1. As in place of Ge or Si at the interface of SiO2 on Si0.75Ge0.25(001), 1.66×10¹⁴ per cm²: r2SCAN meta-GGA (remark: a nearly equal site gives another shift; includes band bending; an idealized interface; this method failed its lab check) ΔV_dopant (electron energy, SiO₂ − Si₀.₇₅Ge₀.₂₅) -0.84 eV